First-principles data

crystal	functional	remark	result
AlSb (111)B/MgTe (10-10)	r²SCAN+rVV10 with HSE06 band edges	-	valence offset (film less substrate) 1.44 eV; conduction offset (film less substrate) -0.11 eV
TlSbTe2 (01-12)/MoO3 (100)	r²SCAN+rVV10 with HSE06 band edges	-	valence offset (film less substrate) 3.20 eV
Bi2Te3 (0001)/KPrO2 (10-14), lattice match 2	r²SCAN+rVV10 with HSE06 band edges	4f levels left out	valence offset (film less substrate) 0.531 eV; conduction offset (film less substrate) -4.23 eV
F-43m InAs(110) on P63/m Ba4Ta2O9(10-10)	r²SCAN+rVV10 with HSE06 band edges	-	valence offset (film less substrate) 1.72 eV; conduction offset (film less substrate) -3.58 eV